DFT results

With r²SCAN+rVV10, we obtain for ScBiTe3 (space group R3m) (600 K) a lattice thermal conductivity (a) of 1.5 W/(m K), a lattice thermal conductivity (b) of 1.5 W/(m K) and a lattice thermal conductivity (c) of 0.49 W/(m K). Calculations on Pt2NiV (space group I4/mmm) with r2SCAN yield a computed band gap of 0.0 eV. Calculations on CsLi2TlCl6 (space group Cm) with r²SCAN+rVV10 yield a computed least direct gap of 2.59 eV and a computed band gap with spin-orbit coupling of 2.48 eV. Calculations on stannite SnZnCu2Se4 with r2SCAN yield a permittivity at 633 nm (ε1) of 7.0 and a permittivity at 633 nm (ε2) of 3.8. Calculations on Ga2MnO2F4 (space group P42/mnm) with HSE06 yield a computed least direct gap of 3.40 eV. Calculations on Pd4Ag5 (space group Immm) with r2SCAN yield a bulk modulus of 135 GPa. With PBEsol, we obtain for MoPdZn2 (space group P4/mmm) (remark: without LO-TO splitting) a highest zone-center phonon of 238 cm⁻¹. With r²SCAN+rVV10, we obtain for AgTlCsCl4 (space group Cmcm) an interband ε2 (3 eV) of 0.82 and an interband ε2 (5 eV) of 1.8. Calculations on Ta2Si(321) surface (space group I4/mcm) with r2SCAN yield a surface energy of 2.9 J/m². With HSE12s, we obtain for InZr5(100) surface (space group Cmmm) (6.6-Å-thick slab) a computed band gap of 0.0 eV. Calculations on Co3TeO8 (space group P63mc) with r²SCAN+U yield a shear modulus of 91.1 GPa, a Young's modulus of 227 GPa, a Poisson ratio of 0.25, a density of 5.86 g/cm³, a hydrostatic bulk modulus of 150 GPa and a universal anisotropy index of 0.02. Calculations on CoNiAs2S2 (space group P21) with r2SCAN yield a site moments (Ni) of 0.61 μB and a site moments (Co) of 0.44 μB. Calculations on YAlTe2 (space group Pm) (at 300 K) with r²SCAN+rVV10 yield a frequency below which heat is carried in 100 nm grains (50%) of 67 cm-1 and a frequency below which heat is carried in 100 nm grains (90%) of 121 cm-1. With r²SCAN+U and HSE06, we obtain for VZr9O20 (space group P1) (remark: signs depend on the cell's orientation) a piezoelectric strain coefficient (d31) of 3.7 pC/N, a piezoelectric strain coefficient (d32) of -5.8 pC/N, a piezoelectric strain coefficient (d33) of 6.1 pC/N, a piezoelectric strain coefficient (d34) of -0.7 pC/N, a piezoelectric strain coefficient (d35) of -15.9 pC/N and a piezoelectric strain coefficient (d36) of -5.0 pC/N. With HSE06, we obtain for Rh_Na in ZrRhNaO4 (space group Imma) a transition level above valence band (+1/0) of 1.75 eV, a transition level below conduction band (+1/0) of 1.33 eV, a transition level above valence band (0/-1) of 2.24 eV and a transition level below conduction band (0/-1) of 0.84 eV. With r²SCAN+U, we obtain for PbCrVO5 (space group C2/c) an electron mass (along b) of 1.0 m_e, an electron mass (at 2° from c) of 2.2 m_e and an electron mass (at 2° from the normal to the bc plane) of 4.0 m_e.